AlAsGa4P4 in I-4m2, No. 119 | DFT (PBEsol) | unit cell volume 413.4 Å³ | number of formula units Z 2
Rh4NiAu in P4/mmm | GAM | unit-cell volume 86.81 Å³ | number of formula units Z 1 | volume per atom 14.47 Å³
Hf4In5Pt2 in P2/m, No. 10 | DFT (PBEsol) | volume of the conventional unit cell (Z = 1) 225.8 Å³
Co4FeNi in P3m1, No. 156 | SevenNet-0 (machine-learned potential) | unit cell volume (6 atoms) 65.27 Å³
HgMg2SeTe3Zn in Pm, No. 6 | r2SCAN meta-GGA | volume of the conventional unit cell 248.1 Å³ | number of formula units Z 1 | volume per atom 31.01 Å³
AlPS2Se2 in C2, No. 5 | DFT (PBEsol) | unit cell volume 285.4 Å³ | number of atoms in the cell 12 | volume per atom 23.78 Å³
Se8Ta3W in Cm, No. 8 | r2SCAN+D3(BJ) | volume of the unit cell (24 atoms) 519.6 Å³ | volume per atom 21.65 Å³
C3Si2 in Cm, No. 8 | GFN1-xTB (tight binding) | volume of the unit cell (20 atoms) 204.0 Å³
CaLa in R-3m, No. 166 | r2SCAN meta-GGA | unit cell volume (hexagonal axes, Z = 3) 239.1 Å³
AgTeTl in I4/m, No. 87 | r2SCAN+rVV10 | cell volume V (Z = 8) 710.2 Å³
Co2Ag2Cu in C2/m | r2SCAN meta-GGA | conventional cell volume (10 atoms) 137.6 Å³
AlB3N4 in P-43m, No. 215 | DFT (PBEsol) | volume of the conventional unit cell 55.72 Å³ | number of atoms in the cell 8
IrRh3 in Pm-3m, No. 221 | DFT (PBEsol) | unit cell volume 54.50 Å³ | number of atoms in the cell 4 | volume per atom 13.62 Å³
Hg2O7Os2 in Fd-3m, No. 227 | r2SCAN meta-GGA | unit cell volume (88 atoms) 1088 Å³
LaBiO2 in C2/m | r2SCAN+rVV10 | volume of the unit cell (144 atoms) 2935 Å³
SSiZr in P4/nmm, No. 129 | HSEsol | unit cell volume 98.94 Å³ | number of formula units Z 2
CuOSSb in R3m, No. 160 | SevenNet-0 (machine-learned potential) | conventional cell volume (hexagonal axes) 222.9 Å³ | number of atoms in the cell 12
Ag2PrSi2 in I4/mmm, No. 139 | DFT (PBE) | unit cell volume (10 atoms) 194.5 Å³
In3Al2AsSb4 in R3m | DFT (PBEsol) | cell volume V (hexagonal axes, 30 atoms) 932.9 Å³
BiGaLaSb in C222_1, No. 20 | r2SCAN+rVV10 | conventional cell volume (Z = 4) 457.6 Å³
S2SeTeZn4 in Cm, No. 8 | SevenNet-l3i5 (machine-learned potential) | conventional cell volume 374.5 Å³ | number of formula units Z 2
Al5Co2PtRu2 in C2/m, No. 12 | BEEF-vdW | conventional cell volume (Z = 2) 291.1 Å³
CrO3 in Pnma | r2SCAN+rVV10 | conventional cell volume (Z = 4) 192.8 Å³
LaCN in C2/m | DFT (PBEsol) (remark: doubtful: the cell isn't fully relaxed) | volume of the unit cell (12 atoms) 196.1 Å³
ordered MgS0.25Te0.75 in Pmm2, No. 25 | SevenNet-0 (machine-learned potential) | unit-cell volume 249.1 Å³ | number of atoms in the cell 8 | volume per atom 31.14 Å³
Nb12O33W in C2, No. 5 | HSE06 hybrid DFT | volume of the unit cell 1264 Å³ | number of atoms in the cell 92
Al4OsSi2Tb2 in I4/mmm, No. 139 | r2SCAN meta-GGA | unit cell volume (Z = 2) 341.8 Å³ | volume per atom 18.99 Å³
AgAu2CoIn in P3m1, No. 156 | HSE06 hybrid DFT | volume of the conventional unit cell (5 atoms) 96.68 Å³ | volume per atom 19.34 Å³
Ag3Nb5 in Cmm2, No. 35 | DFT (PBEsol) | conventional cell volume 274.4 Å³ | number of atoms in the cell 16
O6Pb2SnTi in Fm-3m, No. 225 | MACE-MPA-0+D3(BJ) (machine-learned potential) | conventional cell volume (Z = 4) 520.8 Å³
CH3NH3SnBr3 in Pm, No. 6 | r2SCAN+rVV10 | volume of the conventional unit cell (12 atoms) 199.4 Å³
Fe5Ni in P2/m, No. 10 | EAM (force field) | unit cell volume (6 atoms) 69.86 Å³